{"compound": "Hf2Ra3O7", "space_group": "#139", "method": "r²SCAN", "electron density-of-states effective mass [m_e]": 1.4, "effective DOS N_c (T = 300 K) [cm^-3]": 4.4e+19, "energy of the next conduction band above the lowest one [eV]": 0.00, "hole eff. mass [m_e]": 2.0, "hole DOS mass m_dh [m_e]": 4.7, "effective valence band density of states (300 K) [cm^-3]": 2.5e+20}
{"compound": "(001)-oriented Sr4GaCN5 surface", "space_group": "#14", "system": "half a plane of Sr termination above half a plane of Sr, N, 2 N, Sr, SrGaCN, N, N, SrGaCN, Sr, 2 N, N and 2 Sr", "method": "r²SCAN", "surface energy σ [J m⁻²]": 0.93}
{"compound": "Hf2NiRuSb2", "space_group": "I-42d", "method": "r²SCAN", "max. thickness-shear k² [%]": 0.5, "largest effective transverse piezoelectric coefficient of a clamped film [C/m2]": 0.32, "energy harvesting figure of merit in the optimum orientation [GPa]": 0.47}
{"compound": "CeAc2N3", "space_group": "Cmc21", "method": "r²SCAN", "hole eff. mass (c direction) [m_e]": 5.4, "a-axis hole effective mass [m_e]": 6.8, "effective mass of holes in the b direction [m_e]": 8.3}